Computed values

r²SCAN+rVV10 run on cubic RaBaPd (space group P213) finished: net magnetic moment per f.u. = 0.00 μ_B
DFT (r2SCAN) run on La7V8O24 (space group P1) (remark: the magnetic order is undecided) finished: net magnetic moment per f.u. = 3.00 μ_B
DFT (PBEsol) run on CoPt6Ni (space group P4/mmm) finished: net magnetic moment per f.u. = 3.97 μ_B
hybrid DFT (HSE06) run on trigonal SrRuIrO6 (space group P312) (remark: doubtful; other calculations of this phase find no net moment) finished: net magnetic moment per f.u. = 1.00 μ_B